First-principles data

| formula | symmetry | system | theory | result |
|---|---|---|---|---|
| KPdPS4 | #136 | 300 K | r²SCAN+rVV10 | 3rd-order/2nd-order force ratio in percent for thermal displacements with classical statistics 17; Γ_4ph as a percentage of Γ_total for heat-carrying phonons 18; percent of lattice heat conduction due to interband phonon tunneling 28 |
| K4Ac3NpTe8 | #166 | - | r²SCAN+rVV10 | ΔHf -1.7 eV/atom |